DFT results

strained cells' levels (r2SCAN, without spin-orbit coupling) gives AlGaCu<sub>2</sub>Te<sub>2</sub>S<sub>2</sub> [C2, monoclinic] a CBM deformation potential E<sub>def</sub> of 4.2 eV.
strained cells' levels (r2SCAN, without spin-orbit coupling) gives Sn<sub>2</sub>K<sub>4</sub>Sb<sub>2</sub>BrCl [R3m, rhombohedral] (temperature: 600, bands: hse06, carriers: electrons, doping: 19) a CBM deformation potential E<sub>def</sub> of 4.7 eV.